First-principles data

formula; symmetry; method; volume in the random-phase approximation [Å3/atom]
Ba3Zr2O7; I4/mmm; the RPA on the volume (on r2SCAN's orbitals); 16.02
Ag₂MgGeS₄; I4̄; the RPA on the volume (on r2SCAN's orbitals); 22.19